| Crystal | Symmetry | Theory | Remark | Result |
|---|---|---|---|---|
| Cu<sub>3</sub>Ga<sub>2</sub>O<sub>18</sub>Se<sub>6</sub> | P2<sub>1</sub>/c | r2SCAN+U | - | volume of the unit cell (58 atoms) 762.7 Å³ |
| Hf3TiMo4N4 | I4mm | MACE-MPA-0 (machine-learned potential) | - | unit cell volume (24 atoms) 309.2 Å³ |
| Cd<sub>15</sub>Cu<sub>32</sub>FeO<sub>64</sub> | I-4 | r2SCAN+U | - | unit cell volume (224 atoms) 2370 Å³; volume per atom 10.58 Å³ |
| Ca2OsO4 | Cmce | PBEsol | doubtful | unit cell volume (28 atoms) 346.6 Å³ |
| Bi<sub>4</sub>Nb<sub>11</sub>O<sub>36</sub>Ru | P-1 | r2SCAN | - | volume of the conventional unit cell 665.6 Å³; number of atoms in the cell 52 |
| Ir<sub>4</sub>KNaSi<sub>4</sub>Zn<sub>2</sub> | Pmma | r2SCAN+rVV10 | - | unit cell volume (24 atoms) 434.2 Å³; volume per atom 18.09 Å³ |
| Be<sub>2</sub>Cd<sub>3</sub>HgTe<sub>6</sub> | P3m1 | SevenNet-0+D3(BJ) (machine-learned potential) | - | unit cell volume 358.0 Å³; number of formula units Z 1 |
| Cd<sub>6</sub>In<sub>6</sub>Mg<sub>3</sub>Zn | P1 | PET-OMat-S (machine-learned potential) | - | volume of the unit cell 380.5 Å³; number of formula units Z 1 |
| maricite-type AgMnO<sub>4</sub>V | - | r2SCAN+U+rVV10 | - | volume of the unit cell (28 atoms) 345.2 Å³ |
| AlGa<sub>5</sub>Ti<sub>4</sub>Zn<sub>2</sub> | Cm | HSE12s | - | cell volume 368.5 Å³; number of formula units Z 2 |
| CoFe<sub>2</sub>Ni | P4/mmm | MEAM (force field) | - | cell volume V (Z = 1) 46.23 Å³ |
| Au4Si3 | R-3m | PBE+D3(BJ) | - | unit cell volume (hexagonal axes, 21 atoms) 365.0 Å³; volume per atom 17.38 Å³ |
| Ba3GaO | Pm-3m | PET-OMAD-S (machine-learned potential) | - | volume of the unit cell (Z = 1) 155.5 Å³ |
| GeIrNiSi | Pmm2 | PBE | - | unit cell volume (4 atoms) 54.16 Å³ |
| AlMoPt2 | Pmm2 | PBEsol | - | volume of the unit cell (4 atoms) 58.96 Å³ |
| Sr2IrRhZn4 | Amm2 | PBEsol | - | cell volume V 330.6 Å³; number of atoms in the cell 16 |